Simulation summary

| crystal | space group | system | theory | result |
|---|---|---|---|---|
| ordered Cs$_{0.5}$K$_{0.5}$Br | P4/mmm | - | PET-OMAD-S (machine-learned potential) | transverse speed of sound in a polycrystal 1.383 km/s; elastic Debye temperature 132.2 K |
| Sc$_{3}$InB | Pm$\bar{3}$m | at the lattice parameters of Sc$_{3}$InN | DFT-r2SCAN | calculated band gap 0.00 eV |
| KCrF6 | R-3 | - | r2SCAN+U | volume 13.7 Å³ per atom |
| YIn3Cl6 | P21/c | - | G0W0 with the Bethe-Salpeter equation (from r2SCAN) | energy of the lowest direct exciton by G0W0 and the Bethe-Salpeter equation 4.16 eV; calculated binding energy of the exciton that the optical gap counts 0.61 eV |